Simulation summary

Y6Rh2AsTe3 (C2/m, no. 12) | r2SCAN+rVV10 | absorption of a small sphere in water (400 to 700 nm): 12 μm²/μm³ | absorption of a small sphere in water (700 to 1350 nm): 8.8 μm²/μm³
Y4Ru2Cu (R-3m, no. 166) | r2SCAN | shear modulus: 31.1 GPa | Young's modulus: 83.2 GPa | Poisson ratio: 0.34 | density: 6.59 g/cm³ | hydrostatic bulk modulus: 85.3 GPa | universal anisotropy index: 1.0
Mn6NiBi2 (P-62m, no. 189), -3% equibiaxial strain in (10-10), other strain components zero | optB88-vdW (remark: doubtful) | spin polarisation near the Fermi level: 26.50 %
hydrogen hexacyanocobaltate(III) (P-31m, no. 162) | HSE06 | theoretical band gap: 6.77 eV